Calculated properties

According to PBEsol+DMFT at 600 K, paramagnetic, BiNb2O6 (C2/m) has a DMFT mass renormalization of 1.45, a γ_DMFT per f.u. of 15.9 mJ/(mol K²), a DMFT instantaneous local magnetic moment of 1.412 μ_B, a long-time local moment from DMFT of 0.31 μ_B and a DMFT spectral gap in the paramagnetic state of 0.0 eV.